- wurtzite-stannite copper cadmium germanium sulfide: SCAN cell volume (16 atoms) 315.0 Å³
- In3GaTe2Se2 (space group Cm): r2SCAN+D3(BJ) unit cell volume 500.5 Å³, number of formula units Z 2
- CuRh3Al4 (space group Pmmm): OFR2 cell volume (Z = 1) 104.8 Å³
- ScMo2Al4 (space group I4/mmm): r2SCAN unit cell volume 231.0 Å³, number of atoms in the cell 14, volume per atom 16.50 Å³
- BaSrPdAl intermetallic (space group R3m, No. 160): PBEsol conventional cell volume (hexagonal axes) 418.9 Å³, number of formula units Z 3
- TcCd7Hg8Te8S8 (space group P1, No. 1): r2SCAN unit cell volume 964.8 Å³, number of atoms in the cell 32
- Pt2Ir6B8IBr2 (space group P-1, No. 2): r2SCAN unit-cell volume (38 atoms) 736.4 Å³
- Fe2Ni2Cu intermetallic (space group C2/m, No. 12): r2SCAN cell volume (Z = 2) 112.8 Å³
- NbAl5 intermetallic (space group P6322, No. 182): rSCAN unit cell volume (12 atoms) 192.1 Å³
- Pb3S2Se (space group P31m, No. 157): PET-OMat-S (machine-learned potential) unit-cell volume 413.5 Å³, number of atoms in the cell 12
- sodium lanthanum chloride (Na3LaCl6) (space group R-3, No. 148): r2SCAN+rVV10 cell volume V (hexagonal axes) 826.7 Å³, number of atoms in the cell 30
- VTi2GeSi5 (space group C2, No. 5): r2SCAN unit cell volume 247.7 Å³, number of formula units Z 2, volume per atom 13.76 Å³
- HfCuSiP (space group P4/nmm): r2SCAN unit cell volume 119.1 Å³, number of formula units Z 2
- barium palladium aluminum silicide (BaPdAlSi2) (space group I-4m2, No. 119): BEEF-vdW cell volume V (10 atoms) 203.7 Å³
- Li2Mn2S3O12 (space group Fmm2, No. 42): r2SCAN volume of the conventional unit cell (Z = 4) 867.2 Å³
- zinc beryllium selenide (ZnBeSe2) (space group Pna21, No. 33): r2SCAN+rVV10 unit cell volume 313.0 Å³, number of formula units Z 4, volume per atom 19.56 Å³